1. ZnPtSb (F-43m): DFT (LDA) unit cell volume (Z = 4) 231.5 Å³, volume per atom 19.30 Å³
2. tetragonal tungsten germanide (WGe) (#129): DFT-r2SCAN unit cell volume 60.82 Å³, number of atoms in the cell 4, volume per atom 15.21 Å³
3. cubic SrF2 (Fm-3m): r2SCAN+rVV10 unit cell volume 191.5 Å³, number of formula units Z 4
4. trigonal AlTlPAs (#156): PET-OMAD-S (machine-learned potential) unit cell volume (Z = 1) 99.29 Å³